Simulation summary

formula, symmetry, functional, imaginary dielectric function ε_2 (interband only) at 3 eV, imaginary dielectric function ε_2 (interband only) at 5 eV
N1 Sc2 Se1, R-3m, r2SCAN meta-GGA, 4.6, 9.5